r2SCAN gives Ba2MgAg4In3 (space group #115) a hyperbolic bandwidth of 0.00 eV and an average imaginary part of the interband relative permittivity (800–2500 nm) of 34.

r2SCAN gives CaAu2Ga (space group #62) a hyperbolic bandwidth of 0.00 eV and an average imaginary part of the interband relative permittivity (800–2500 nm) of 39.

r2SCAN gives CaAl3 (space group #194) a hyperbolic bandwidth of 0.00 eV and an average imaginary part of the interband relative permittivity (800–2500 nm) of 62.

r2SCAN gives TaWMo2 (space group #71) a hyperbolic bandwidth of 0.00 eV and an average imaginary part of the interband relative permittivity (800–2500 nm) of 35.

r2SCAN predicts that Hf6PdTe2 (space group #189) has a hyperbolic bandwidth of 0.05 eV and an average imaginary part of the interband relative permittivity (800–2500 nm) of 39.

r2SCAN gives LaPdCuIn (space group #160) a hyperbolic bandwidth of 0.00 eV and an average imaginary part of the interband relative permittivity (800–2500 nm) of 28.

r2SCAN predicts that Ba4Cu3Au (space group Pmm2) has a hyperbolic bandwidth of 0.00 eV and an average imaginary part of the interband relative permittivity (800–2500 nm) of 26.

r2SCAN gives MgZnAl (space group #189) a hyperbolic bandwidth of 0.00 eV and an average imaginary part of the interband relative permittivity (800–2500 nm) of 55.

r2SCAN gives Ca3In2 (space group #15) a hyperbolic bandwidth of 0.00 eV and an average imaginary part of the interband relative permittivity (800–2500 nm) of 35.

r2SCAN predicts that Mg8Pd2Ag (space group #12) has a hyperbolic bandwidth of 0.00 eV and an average imaginary part of the interband relative permittivity (800–2500 nm) of 27.

r2SCAN predicts that Sc2HfZr6 (space group #12) has a hyperbolic bandwidth of 0.00 eV and an average imaginary part of the interband relative permittivity (800–2500 nm) of 46.

r2SCAN predicts that CaLa2In (space group P4/mmm) has a hyperbolic bandwidth of 0.00 eV and an average imaginary part of the interband relative permittivity (800–2500 nm) of 36.

r2SCAN predicts that Mg2Ir3Si (space group #166) has a hyperbolic bandwidth of 0.00 eV and an average imaginary part of the interband relative permittivity (800–2500 nm) of 43.

r2SCAN predicts that SrMg2Au2 (space group #139) has a hyperbolic bandwidth of 0.00 eV and an average imaginary part of the interband relative permittivity (800–2500 nm) of 37.

r2SCAN+rVV10 gives AgTa4Se6S2 (space group #12) a hyperbolic bandwidth of 0.68 eV and an average imaginary part of the interband relative permittivity (800–2500 nm) of 6.0.

r2SCAN gives ScRhZn11 (space group #12) a hyperbolic bandwidth of 0.00 eV and an average imaginary part of the interband relative permittivity (800–2500 nm) of 52.